First-principles data

ZrTiGe$_{2}$O$_{8}$ in Immm, #71 by PBEsol => cell volume V 252.9 Å³, number of atoms in the cell 24